First-principles data

Sb4Se3S3 (No. 26), substitutional Pd on the Sb site by r²SCAN+rVV10, against HSE06's band edges → peak of the defect's emission 0.75 eV, defect's classical barrier to capture 0.38 eV